## monoclinic MoGaCa2O6 [P21/c, #14]
r2SCAN+U results
EFG V_zz (Ca): -2.39 ×10²¹ V/m²
η of the EFG at Ca: 0.17
modulus of the calcium nuclear quadrupole coupling e²Qq/h: 2.35 MHz
highest Ca NQR frequency: 0.503 MHz
EFG V_zz (Ga): 5.22 ×10²¹ V/m²
η of the EFG at Ga: 0.10

## monoclinic Cu3Pd4Fe2 [C2/m, #12]
r2SCAN results
EFG V_zz (Fe): 1.99 ×10²¹ V/m²
η of the EFG at Fe: 0.91

## TaNbSn4 [I4/mcm]
r2SCAN results
EFG V_zz (Ta): -30.6 ×10²¹ V/m²
η of the EFG at Ta: 0.00
modulus of the tantalum nuclear quadrupole coupling e²Qq/h: 2345 MHz
highest Ta NQR frequency: 503 MHz
EFG V_zz (Nb): -8.43 ×10²¹ V/m²
η of the EFG at Nb: 0.00

## hexagonal Zr3C2Sb [P63/mmc, #194]
r2SCAN results
EFG V_zz (C): 0.37 ×10²¹ V/m²
η of the EFG at C: 0.00
EFG V_zz (Sb): -23.0 ×10²¹ V/m²
η of the EFG at Sb: 0.00
modulus of the antimony nuclear quadrupole coupling e²Qq/h: 302 MHz
highest Sb NQR frequency: 90.5 MHz

## monoclinic silver antimony selenide [C2/c, #15]
r2SCAN+rVV10 results
EFG V_zz (Sb): -14.8 ×10²¹ V/m²
η of the EFG at Sb: 0.29
modulus of the antimony nuclear quadrupole coupling e²Qq/h: 195 MHz
highest Sb NQR frequency: 57.4 MHz

## RbAgF3 [I4/mcm]
r2SCAN results
EFG V_zz (Rb): -0.05 ×10²¹ V/m²
η of the EFG at Rb: 0.00
modulus of the rubidium nuclear quadrupole coupling e²Qq/h: 0.172 MHz
highest Rb NQR frequency: 0.086 MHz
EFG V_zz (Ag): -4.82 ×10²¹ V/m²
η of the EFG at Ag: 0.60

## monoclinic Rb2HPO4·2H2O [P21/c, #14]
r2SCAN results
EFG V_zz (P): 4.03 ×10²¹ V/m²
η of the EFG at P: 0.12

## Ac2FeSnO6 [P21/c]
r2SCAN+U results
EFG V_zz (Fe): 16.8 ×10²¹ V/m²
η of the EFG at Fe: 0.18
EFG V_zz (Ac): -24.4 ×10²¹ V/m²
η of the EFG at Ac: 0.64
EFG V_zz (Sn): 2.67 ×10²¹ V/m²
η of the EFG at Sn: 0.53

## MgPd2PtB [P4/mmm]
r2SCAN results
EFG V_zz (Mg): 0.53 ×10²¹ V/m²
η of the EFG at Mg: 0.00
modulus of the magnesium nuclear quadrupole coupling e²Qq/h: 2.54 MHz
highest Mg NQR frequency: 0.761 MHz
η of the EFG at Pd: 0.93

## rhombohedral ErKTe2 [R-3m, #166]
r2SCAN+rVV10 results
EFG V_zz (K): -0.94 ×10²¹ V/m²
η of the EFG at K: 0.00
modulus of the potassium nuclear quadrupole coupling e²Qq/h: 1.37 MHz
highest K NQR frequency: 0.685 MHz
EFG V_zz (Te): -0.59 ×10²¹ V/m²
η of the EFG at Te: 0.00

## monoclinic NiZnBaF7 [P21/c, #14]
r2SCAN+U results
EFG V_zz (Ba): -6.33 ×10²¹ V/m²
η of the EFG at Ba: 0.63
modulus of the barium nuclear quadrupole coupling e²Qq/h: 36.1 MHz
highest Ba NQR frequency: 19.2 MHz
EFG V_zz (Zn): 3.19 ×10²¹ V/m²
η of the EFG at Zn: 0.50

## VTe4 [P4/mcc]
r2SCAN+rVV10 results
EFG V_zz (V): -3.16 ×10²¹ V/m²
η of the EFG at V: 0.00
modulus of the vanadium nuclear quadrupole coupling e²Qq/h: 3.97 MHz
highest V NQR frequency: 0.850 MHz
EFG V_zz (Te): 42.9 ×10²¹ V/m²
η of the EFG at Te: 0.47

## monoclinic BiGdSr2O6 [P21/c, #14]
r2SCAN results
EFG V_zz (Sr): -5.21 ×10²¹ V/m²
η of the EFG at Sr: 0.06
modulus of the strontium nuclear quadrupole coupling e²Qq/h: 38.4 MHz
highest Sr NQR frequency: 6.40 MHz
EFG V_zz (Gd): 3.18 ×10²¹ V/m²
η of the EFG at Gd: 0.66

## orthorhombic AlCu4Ca [Cmmm, #65]
r2SCAN results
EFG V_zz (Ca): 2.31 ×10²¹ V/m²
η of the EFG at Ca: 0.23
modulus of the calcium nuclear quadrupole coupling e²Qq/h: 2.28 MHz
highest Ca NQR frequency: 0.485 MHz
EFG V_zz (Al): 1.71 ×10²¹ V/m²
η of the EFG at Al: 0.16

## monoclinic AgPd3Mn [P21/m, #11]
r2SCAN results
EFG V_zz (Mn): 0.75 ×10²¹ V/m²
η of the EFG at Mn: 0.36
modulus of the manganese nuclear quadrupole coupling e²Qq/h: 5.98 MHz
highest Mn NQR frequency: 1.75 MHz
EFG V_zz (Ag): 2.08 ×10²¹ V/m²
η of the EFG at Ag: 0.20

## rhombohedral TmRbS2 [R-3m, #166]
r2SCAN+rVV10 results
EFG V_zz (Rb): -7.65 ×10²¹ V/m²
η of the EFG at Rb: 0.00
modulus of the rubidium nuclear quadrupole coupling e²Qq/h: 24.7 MHz
highest Rb NQR frequency: 12.3 MHz